First-principles data

According to r²SCAN+U, orthorhombic zinc cobalt tin oxide (ZnCoSnO4) (space group Imma, orthorhombic) has a minimum zinc–oxygen bond distance d$_{min}$ of 1.98 Å, a minimum tin–oxygen bond distance d$_{min}$ of 2.04 Å and a minimum cobalt–oxygen bond distance d$_{min}$ of 2.09 Å.
According to r2SCAN, hexagonal Hf3RhIrCuAl3 (space group #174) has a K$_0$ of 164 GPa.